Simulation summary

HSE06 run on Ca2Pb4S7Sr (space group C2/m, no. 12), carriers: holes finished: hole mass m_h along the lowest-mass direction with the HSE06 hybrid functional = 0.27 m_e, largest principal hole effective mass (HSE06) = 3.17 m_e, assured hole DOS mass m_dh calculated with the HSE06 hybrid functional = 0.86 m_e, HSE06 hole complexity factor = 2.7, assured valence-band Fermi surface complexity factor N_v*K* from HSE06 = 2.7, minimum same-k energy spacing between the topmost valence band and the next near the valence band maximum in HSE06 = 0.06 eV